Simulation summary

Formula	Symmetry	Method	Remark	B/G	v_l [km s⁻¹]	Transverse speed of sound [km s⁻¹]	Average acoustic velocity [km s⁻¹]	Debye temperature T_D [K]	Amorphous limit of the lattice thermal conductivity [W/m·K]
NbCrFe intermetallic	Amm2	DFT-r2SCAN	metallic, and in good metals electrons carry most of the heat	2.38	5.85	3.04	3.40	423	1.2
Zr6TiIn intermetallic	P4/mmm	DFT-r2SCAN	metallic, and in good metals electrons carry most of the heat	2.46	4.72	2.42	2.72	287	0.67